DFT results

Calculations on fcc Ir (Fm-3m) with SCAN yield a unit cell volume (4 atoms) of 54.35 Å³ and a volume per atom of 13.59 Å³.
With GGA-PBEsol, we obtain for ZnCd4S2Se3 (R3m) a volume of the unit cell (hexagonal axes) of 766.7 Å³ and a number of formula units Z of 3.
With r²SCAN, we obtain for cubic Nb₃Sn a volume of the unit cell (Z = 2) of 149.2 Å³ and a volume per atom of 18.65 Å³.
With PET-MAD-S 1.6 (machine-learned potential), we obtain for Ba2Sr2PbTe5 (Amm2) a conventional cell volume (Z = 4) of 1580 Å³.
Calculations on trigonal Li₂ZrN₂ (P-3m1) with r2SCAN+rVV10 yield a unit cell volume (Z = 1) of 50.20 Å³.
Calculations on tetragonal Hf₂GeSiSe₂ (P4/nmm) with r²SCAN yield a conventional cell volume of 221.8 Å³ and a number of formula units Z of 2.
Calculations on tetragonal Pt₂CuZn (P4/mmm) with r²SCAN yield a cell volume of 55.19 Å³ and a number of atoms in the cell of 4.
Calculations on tetragonal ordered HfCuSn₀.₅Si₀.₅As (P-4m2) with r²SCAN yield a unit cell volume of 135.7 Å³ and a number of atoms in the cell of 8.